Calculated properties

We ran r²SCAN on Zn$_{2}$Au$_{4}$Mg in I4/mmm and found that its color coordinate L* is 91, its a* coordinate in CIELAB color space is 0.00, its CIE b* is 6 and its C*$_{ab}$ is 6.
When PdBaRbF$_{6}$ in Imma is calculated with r²SCAN shifted to the HSE06 gap, the refractive index along the a axis at 589 nm is 1.90, the refractive index along the b axis at 589 nm is 1.58 and the RI at 589 nm (along c) is 1.59.